Computed values

AgLi<sub>2</sub>As (P6<sub>3</sub>/mmc) was studied in r2SCAN+rVV10, where its crystal density equals 4.87 g/cm³, its energy above the lowest-energy combination of other phases equals 18 meV per atom, its cohesive energy per atom equals 2.90 eV per atom and its DOS at E<sub>F</sub> equals 0.05 per eV per atom.